| Formula | Space group | System | Theory | me* [m₀] |
|---|---|---|---|---|
| SnSi2O6 | C222 | ε_biax = -2.4% in the (001) plane | mBJ | 0.84 |
| Sn2Zn3SiP6 | C2 | - | GGA-PBEsol | 0.18 |